Computed values

| Compound | Space group | Functional | Result |
|---|---|---|---|
| CsCuCl2 | R-3m | r2SCAN+rVV10 | number of electrons in occupied 5p states per Cs atom 6.0; occupied Cs 5p band center relative to the valence band maximum -7.37 eV; number of electrons in occupied 3d states per Cu atom 9.7; occupied Cu 3d band center relative to the valence band maximum -0.39 eV; number of electrons in occupied 3p states per Cl atom 5.7; occupied Cl 3p band center relative to the valence band maximum -2.82 eV |
| AuAgPd₂Ba₆ | R3, #146 | r2SCAN | number of electrons in occupied 5p states per Ba atom 6.0; occupied Ba 5p band center relative to the Fermi level -14.32 eV; number of electrons in occupied 4d states per Pd atom 9.7; occupied Pd 4d band center relative to the Fermi level -2.75 eV; number of electrons in occupied 4d states per Ag atom 9.9; occupied Ag 4d band center relative to the Fermi level -5.09 eV |